Simulation summary

| Compound | Space group | Method | Remark | Formation enthalpy [eV atom⁻¹] |
|---|---|---|---|---|
| CrZrS2Br2 | Pmm2 | r2SCAN+rVV10 | - | -1.4 |
| Mg4Cl3FAt4 | I-42m | r2SCAN+D3(BJ) | - | -1.6 |
| CsCu7Sn8 | P-3m1 | DFT (LDA) | - | -0.1 |
| Mg6Ag10In | P-31m | DFT (r2SCAN) | - | -0.1 |
| NiPtCu12 | P-1 | hybrid DFT (HSE06) | - | 0.0 |
| Zr2InAl2 | P4/mbm | DFT (r2SCAN) | - | -0.4 |
| zinc indium sulfide | P-42m | DFT (PBEsol) | - | -0.6 |
| RbAlThSe4 | P21/m | r2SCAN+rVV10 | - | -1.6 |
| CaB2Se4 | Cccm | MACE-MPA-0 (machine-learned potential) | - | -0.6 |
| BaMg2O3 | Immm | DFT (r2SCAN) | - | -2.9 |
| KBa3RuO6 | R-3c | DFT (r2SCAN) | - | -2.3 |
| wurtzite-stannite Ag2HgSnSe4 | - | r2SCAN+rVV10 | - | -0.3 |
| AuAgF6 | P312 | AM05 | doubtful: it includes the strain energy of another functional's geometry | -1.0 |
| CaPdAl6 | P4/mmm | GAM | doubtful: it relaxed to a cell whose proportions differ from the given one's by over 8% | 0.2 |
| Sr2PdZn | R3m | r2SCAN+rVV10 | - | -0.4 |
| ScTi2InN | P4/mmm | DFT (r2SCAN) | - | -1.1 |